DFT results

## Mo<sub>5</sub>Na<sub>2</sub>O<sub>4</sub>N<sub>5</sub> (P4/mmm, No. 123)
DFT-PBE results
net magnetization: 0.00 Bohr magnetons per atom

## ZrAg<sub>2</sub>Cs<sub>2</sub>Te<sub>4</sub> (P4<sub>2</sub>/mcm, No. 132)
DFT-PBE results
net magnetization: 0.00 Bohr magnetons per atom

## Ta3Sb2 (R-3m)
DFT-r2SCAN results
net magnetization: 0.00 Bohr magnetons per atom

## ThZrI8 (I-4)
r²SCAN+rVV10 results
net magnetization: 0.00 Bohr magnetons per atom

## ZrMn4As2 (P42/mnm)
DFT-r2SCAN results
net magnetization: 0.00 Bohr magnetons per atom

## CoNiPr<sub>2</sub>O<sub>6</sub> (R-3, No. 148)
DFT-r2SCAN results
remark: 4f moments left out
net magnetization: 0.30 Bohr magnetons per atom

## FeLi<sub>3</sub>B<sub>3</sub>O<sub>7</sub> (P-1, No. 2)
PBE+U results
net magnetization: 0.00 Bohr magnetons per atom

## PbThTe (I4/mmm)
DFT-PBEsol results
net magnetization: 0.00 Bohr magnetons per atom